DFT results

film of Ag₃AsSe₃(112̄0) on Ba₂HfS₄(110) / r²SCAN+rVV10 / work of separation 0.800 J/m² / shortest distance across 2.44 Å / interface dipole -0.0292 eV
lithium oxide (110) (antifluorite type) with a platinum(111) overlayer / r²SCAN+rVV10 (remark: this method failed a lab check: a work of adhesion's change between two substrates) / work of separation 1.29 J/m² / work of adhesion (at most twice the metal's surface energy) 1.29 J/m² / contact angle 113 degrees
P41212 Ti5Si4(101) on Pm-3m Ca3PN(110) / r²SCAN+rVV10 (remark: this method failed a lab check: work of separation) / work of separation 1.60 J/m²
film of zinc germanium nitride (100) on hexagonal boron nitride (0001) / r²SCAN+rVV10 / work of separation 0.452 J/m² / shortest distance across 1.68 Å / interface dipole 0.248 eV
film of VIr₃(110) on Zr₂Se(100) / r²SCAN+rVV10 / work of separation 3.82 J/m² / shortest distance across 2.42 Å / contact potential 0.94 eV
film of zirconium(101̄1) on InGaO₃(101̄0) / r²SCAN+rVV10 (remark: this method failed a lab check: work of separation) / work of separation 3.18 J/m²
film of Ca₃BN₃(110) on magnesium telluride (112̄0) / r²SCAN+rVV10 / work of separation 0.720 J/m² / shortest distance across 2.03 Å / interface dipole -2.01 eV
film of cadmium diphosphide (100) on praseodymium oxybromide (001) / r²SCAN+rVV10 / work of separation 0.24 J/m² / shortest distance across 3.19 Å / interface dipole 0.41 eV
Fm-3m MgO(100) on Fm-3m NaBr(100), fit 2 / r²SCAN+rVV10 / work of separation 0.285 J/m² / shortest distance across 2.65 Å / interface dipole -0.00222 eV
niobium disilicide (0001) (C40 type) with an indium(101) overlayer / r²SCAN+rVV10 / work of separation 1.92 J/m² / work of adhesion (at most twice the metal's surface energy) 1.03 J/m² / contact angle 0 degrees / spacing 2.40 Å
film of aluminum phosphide (100) on copper zinc germanium selenide (001) / r²SCAN+rVV10 / work of separation 1.79 J/m² / shortest distance across 2.24 Å / interface dipole 1.29 eV
film of MgO₂H₂(0001) on Mg₂PN₃(100) / r²SCAN+rVV10 / work of separation 1.17 J/m² / shortest distance across 1.02 Å / interface dipole -1.88 eV
film of boron arsenide (110) on copper indium diselenide (110) / r²SCAN+rVV10 / work of separation 0.929 J/m² / shortest distance across 2.03 Å / interface dipole 0.342 eV
film of molybdenum disilicide (001) on zirconium(IV) nitride (100) / r²SCAN+rVV10 (remark: this method failed a lab check: work of separation) / work of separation 2.73 J/m²
Pm-3n W(100) on Pm-3m Ca3SnO(100), fit 2 / r²SCAN+rVV10 (remark: this method failed a lab check: work of separation) / work of separation 2.23 J/m²
film of nickel disilicide (111) on platinum(111) / r²SCAN+rVV10 / work of separation 4.09 J/m² / shortest distance across 2.24 Å / contact potential -1.20 eV
film of monoclinic zirconia(110) on Ba₃W₂O₉(112̄0) / r²SCAN+rVV10 / work of separation 0.85 J/m² / shortest distance across 2.14 Å / interface dipole 1.68 eV
aluminum fluoride (011̄2) (rhombohedral trifluoride type) with a platinum(111) overlayer / r²SCAN+rVV10 (remark: this method failed a lab check: a work of adhesion's change between two substrates) / work of separation 0.350 J/m² / work of adhesion (at most twice the metal's surface energy) 0.345 J/m² / contact angle 147 degrees
film of indium arsenide (110) on copper gallium telluride (110) / r²SCAN+rVV10 / work of separation 1.17 J/m² / shortest distance across 2.34 Å / interface dipole -0.08 eV
R-3 ZnPdF6(0001) on R-3m Ba3As2O8(0001) / r²SCAN+rVV10 / work of separation 1.25 J/m² / shortest distance across 1.90 Å / interface dipole 4.29 eV
film of antimony trisulfide (100) on aluminum antimonide (110) / r²SCAN+rVV10 / work of separation 0.469 J/m² / shortest distance across 2.31 Å / interface dipole -0.135 eV
film of Ba₂ZrS₄(001) on rubidium hexachlorotellurate (110), lattice match 2 / r²SCAN+rVV10 / work of separation 0.222 J/m² / shortest distance across 3.08 Å / interface dipole -0.0730 eV
film of hafnium carbide (100) on NbRu(110), lattice match 2 / r²SCAN+rVV10 / work of separation 3.83 J/m² / shortest distance across 2.10 Å / contact potential -0.220 eV
P4/nmm PbClF(001) on P4mm BaTiO3(100) / r²SCAN+rVV10 / work of separation 0.693 J/m² / shortest distance across 2.61 Å / interface dipole -0.550 eV